Computed values

formula, space group, functional, result
Br6NiRbRu, "P312, trigonal", r2SCAN+U+rVV10, energy of formation -0.81 eV/atom
Y3Ti3Rh9Si2, P-62m, r2SCAN, calculated band gap 0.00 eV
Bi2Se2Te, "R-3m, rhombohedral", r2SCAN+rVV10, layer electron affinity 4.70 eV; layer thickness between outermost nuclei 7.28 Å; layer strain when freed -0.5 %; layer spacing in the crystal 9.96 Å; shortest contact between layers 3.66 Å
FNZn2, "I-42d, tetragonal", r2SCAN, electron mass (in the ab plane) 0.21 m_e; electron mass (along c) 0.26 m_e